Formula, Theory, Remark, Result
"tetragonal BaNb4O6(001) on fcc Au(111), lattice match 4", r2SCAN+rVV10, -, work of separation 1.26 J/m²; shortest distance across 3.19 Å; contact potential -4.09 eV
Mn5Si3-type Y5Si3(10-10) on hexagonal Tm(10-11), r2SCAN+rVV10, -, work of separation 2.35 J/m²; shortest distance across 2.82 Å; contact potential 1.03 eV
I4/mmm Mn3Ga(112) on P42/mnm NiF2(101), r2SCAN+rVV10, this method failed a lab check: work of separation, work of separation 1.42 J/m²
Cu3Au(111) on YVO4(110), r2SCAN+rVV10, this method failed a lab check: a work of adhesion's change between two substrates, work of separation 0.61 J/m²; work of adhesion (at most twice the metal's surface energy) 0.61 J/m²; contact angle 129 degrees
I-42m Cu2HgSiTe4(001) on P-3m1 BaMg2P2(10-11), r2SCAN+rVV10, -, work of separation 0.77 J/m²; shortest distance across 2.25 Å; interface dipole 0.98 eV
L12 Ni3Si(100) on trigonal Te(10-10), r2SCAN+rVV10, this method failed a lab check: work of separation, work of separation 3.25 J/m²
Fm-3m CrN(100) on P-4m2 Ga2AsP(100) [zincblende (110)], r2SCAN+rVV10, -, work of separation 0.89 J/m²; shortest distance across 2.46 Å; interface dipole -0.98 eV
hexagonal WSe2(0001) on trigonal Nd2O2Se(0001), r2SCAN+rVV10, -, work of separation 0.360 J/m²; shortest distance across 3.23 Å; interface dipole 0.0355 eV